{"formula": "diamond-cubic Ge", "sg": "Fd-3m", "xc": "GFN1-xTB (tight binding)", "conventional cell volume (8 atoms) [Å³]": 195.1}
{"formula": "Fe2Pt3Co", "sg": "C2/m, monoclinic", "xc": "DFT (r2SCAN)", "conventional cell volume [Å³]": 165.5, "number of formula units Z": 2, "volume per atom [Å³]": 13.79}
{"formula": "Zr4CP3", "sg": "Pm-3m, cubic", "xc": "PET-OMAD-S (machine-learned potential)", "conventional cell volume (8 atoms) [Å³]": 133.4}
{"formula": "La6TiNbBi10", "sg": "P-31m, trigonal", "xc": "PET-OMAD-S (machine-learned potential)", "conventional cell volume [Å³]": 518.9, "number of formula units Z": 1}